DFT results

r2SCAN run on KUSiO5(OH) (space group P21) finished: field gradient Vzz (K) = 0.75 ×10²¹ V/m², field gradient's asymmetry (K) = 0.04, quadrupole coupling size (K) = 1.10 MHz, highest NQR line (K) = 0.549 MHz, field gradient Vzz (U) = 90.4 ×10²¹ V/m², field gradient's asymmetry (U) = 0.08
r2SCAN run on Y2PtSi2 (yttrium platinum silicide) (space group No. 127) finished: field gradient Vzz (Y) = -0.81 ×10²¹ V/m², field gradient Vzz (Si) = -3.51 ×10²¹ V/m²
r2SCAN run on LaRh5P2 (lanthanum rhodium phosphide) (space group No. 71) finished: field gradient Vzz (La) = 3.83 ×10²¹ V/m², field gradient's asymmetry (La) = 0.62, quadrupole coupling size (La) = 19.1 MHz, highest NQR line (La) = 3.92 MHz, field gradient Vzz (P) = 5.04 ×10²¹ V/m², field gradient's asymmetry (P) = 0.18
r²SCAN+U run on BiMgCrO5 (bismuth magnesium chromium oxide) (space group No. 14) finished: field gradient Vzz (Bi) = -57.0 ×10²¹ V/m², field gradient's asymmetry (Bi) = 0.43, quadrupole coupling size (Bi) = 582 MHz, highest NQR line (Bi) = 95.6 MHz, field gradient Vzz (Mg) = 0.93 ×10²¹ V/m², field gradient's asymmetry (Mg) = 0.44
r2SCAN run on Y2Fe2CP2 (space group C2/m) finished: field gradient Vzz (Y) = 3.84 ×10²¹ V/m², field gradient's asymmetry (Y) = 0.60, field gradient Vzz (Fe) = 1.77 ×10²¹ V/m², field gradient's asymmetry (Fe) = 1, field gradient Vzz (C) = -2.27 ×10²¹ V/m², field gradient's asymmetry (C) = 0.29
r²SCAN+rVV10 run on C8H8CoN4O2S2 (space group No. 14) finished: field gradient Vzz (Co) = -14.0 ×10²¹ V/m², field gradient's asymmetry (Co) = 0.34, quadrupole coupling size (Co) = 142 MHz, highest NQR line (Co) = 30.1 MHz, field gradient Vzz (O) = 25.4 ×10²¹ V/m², field gradient's asymmetry (O) = 0.56
r2SCAN run on Cu2MnGeTe2S2 (space group Fmm2) finished: field gradient Vzz (Cu) = 2.19 ×10²¹ V/m², field gradient's asymmetry (Cu) = 0.37, quadrupole coupling size (Cu) = 11.6 MHz, highest NQR line (Cu) = 5.95 MHz, field gradient Vzz (Mn) = -4.03 ×10²¹ V/m², field gradient's asymmetry (Mn) = 0.17
r²SCAN+rVV10 run on Ba3Sr3Bi2N2 (barium strontium bismuth nitride) (space group No. 194) finished: field gradient Vzz (Ba) = 9.09 ×10²¹ V/m², field gradient's asymmetry (Ba) = 0.79, quadrupole coupling size (Ba) = 51.9 MHz, highest NQR line (Ba) = 28.5 MHz, field gradient Vzz (Sr) = -20.1 ×10²¹ V/m², field gradient's asymmetry (Sr) = 0.09
r²SCAN+rVV10 run on C5H8BF3N2 (space group No. 11) finished: field gradient Vzz (B) = -0.78 ×10²¹ V/m², field gradient's asymmetry (B) = 0.03, quadrupole coupling size (B) = 0.769 MHz, highest NQR line (B) = 0.384 MHz
r2SCAN run on BaPd3Si (barium palladium silicide) (space group No. 74) finished: field gradient Vzz (Ba) = -4.62 ×10²¹ V/m², field gradient's asymmetry (Ba) = 0.45, quadrupole coupling size (Ba) = 26.4 MHz, highest NQR line (Ba) = 13.6 MHz, field gradient Vzz (Si) = -4.45 ×10²¹ V/m², field gradient's asymmetry (Si) = 0.05
r2SCAN run on Ba2Zn5Al3 intermetallic (space group No. 115) finished: field gradient Vzz (Ba) = 2.16 ×10²¹ V/m², field gradient's asymmetry (Ba) = 0.34, quadrupole coupling size (Ba) = 12.3 MHz, highest NQR line (Ba) = 6.27 MHz
r2SCAN run on Sr3B2N4 (space group No. 71) finished: field gradient Vzz (B) = -3.44 ×10²¹ V/m², field gradient's asymmetry (B) = 0.02, quadrupole coupling size (B) = 3.38 MHz, highest NQR line (B) = 1.69 MHz, field gradient Vzz (N) = -1.87 ×10²¹ V/m², field gradient's asymmetry (N) = 0.26